## Tc2SnF8 [C2/m, monoclinic]
r2SCAN+rVV10 shifted to the HSE06 gap results
index of refraction at 6° to the a-axis for a wavelength of 589 nm: 1.89
index of refraction along b at a wavelength of 589 nm: 1.92
n(589 nm) nearly ⊥ ab: 2.43

## Ag2In2Se3S [C2], interstitial H, in the growth that favours it most
r2SCAN+rVV10 with HSE06 band edges results
E_form (EF at midgap): 1.09 eV

## CdMgSb2 [P21/c, monoclinic], temperature: 600, bands: hse06, carriers: electrons, doping: 19
strained cells' stresses (r2SCAN+rVV10) results
input longitudinal modulus for the AMSET calculation: 73 GPa

## BiSrLiS3 [P21/m, monoclinic]
r2SCAN meta-GGA results
electric field gradient Vzz at Li: 0.044 ×10²¹ V/m²
η of the EFG at Li: 0.16
size of the Li NMR quadrupolar coupling CQ: 0.042 MHz
maximum lithium nuclear quadrupole resonance (NQR) frequency: 0.021 MHz
electric field gradient Vzz at Sr: 2.63 ×10²¹ V/m²
η of the EFG at Sr: 0.53

## BiNa6RbO6 [R-3m, rhombohedral]
r2SCAN meta-GGA results
hole effective mass in the ab plane: 6.8 mₑ
effective hole mass along the crystallographic c axis: 16 mₑ

## MnLi3Br6 [P21/c, monoclinic]
r2SCAN+U+rVV10 results
fully spin-polarised energy range at the top of the valence band: 0.15 eV
spin splitting between the conduction band edges: 2.77 eV

## MgTeO4 [P2/c, monoclinic]
r2SCAN meta-GGA results
magnesium phonon band centre: 316 cm^-1
tellurium phonon band centre: 256 cm^-1
oxygen phonon band centre: 485 cm^-1

## TiPbSe3 [P-1, triclinic]
DFT (PBEsol) results
transverse acoustic velocity vT in polycrystalline form: 1.442 km/s
Debye temperature from elastic constants: 166.6 K